According to DFT-HSE06, MgSiAsP (space group Cc, monoclinic) has a unit cell volume (Z = 4) of 352.8 Å³. At the DFT-PBEsol level, Zn2CdS3 (space group Cmc21, orthorhombic) shows a unit cell volume of 502.8 Å³ and a number of atoms in the cell of 24. At the DFT-r2SCAN level, VMn2 (space group I4/mmm, tetragonal) shows a unit cell volume of 67.66 Å³ and a number of formula units Z of 2. According to DFT-r2SCAN, Hf4ZrAl3C7 (space group P63/mmc) has a unit cell volume (Z = 2) of 363.9 Å³ and a volume per atom of 12.13 Å³.